Calculated properties

V6Al16Pb7 [Fm-3m] by DFT-PBE → cell volume V (116 atoms) 2561 Å³
tetragonal ZrO2 [P42/nmc] by SCAN+rVV10 → cell volume V (6 atoms) 67.19 Å³
rhombohedral IrFe2OsTa4 [R-3m] by DFT-PBEsol → cell volume V (hexagonal axes, 24 atoms) 362.3 Å³
monoclinic CrCo2CuO4 [C2/m] by DFT-PBEsol → cell volume V (Z = 2) 159.1 Å³, volume per atom 9.946 Å³